Calculated properties

r2SCAN with HSE06 band edges gives the point defect La_Ca in Ca₃HfZr₂N₆ (calcium hafnium zirconium nitride) (space group C2/m) (site 2a at 0 0 0) a transition level below conduction band (+1/0) of 0.00 eV.

DFT-HSE06 predicts that the point defect Ca_Ti in orthorhombic perovskite calcium titanate (remark: further charges may be stable; By its imaginary polar vibration the perfect crystal would distort at 0 K, and these numbers are for the undistorted form) has a transition level below conduction band (0/-1) of 3.27 eV, a transition level above valence band (-1/-2) of 0.82 eV and a transition level below conduction band (-1/-2) of 3.10 eV.

r2SCAN with HSE06 band edges predicts that the point defect O_F in elpasolite Cs₂NaScF₆ (space group Fm-3m) has a transition level below conduction band (+2/+1) of 9.13 eV, a transition level above valence band (+1/0) of 1.81 eV, a transition level below conduction band (+1/0) of 7.64 eV, a transition level above valence band (0/-1) of 4.59 eV and a transition level below conduction band (0/-1) of 4.85 eV.

r2SCAN with HSE06 band edges gives S on F's site in KAsF6 (space group R-3m) (remark: further charges may be stable) a transition level below conduction band (+3/+2) of 6.29 eV, a transition level above valence band (+2/+1) of 2.07 eV, a transition level below conduction band (+2/+1) of 5.89 eV, a transition level above valence band (+1/0) of 3.22 eV and a transition level below conduction band (+1/0) of 4.74 eV.